Computed values

## GeMgP2 (I-42d), holes
HSE06 with spin–orbit coupling results
Seebeck coefficient (1e+18 cm⁻³ doping, 300 K): 409 uV/K
Seebeck coefficient (1e+19 cm⁻³ doping, 300 K): 232 uV/K
Seebeck coefficient (1e+20 cm⁻³ doping, 300 K): 129 uV/K
Seebeck coefficient (1e+21 cm⁻³ doping, 300 K): 58 uV/K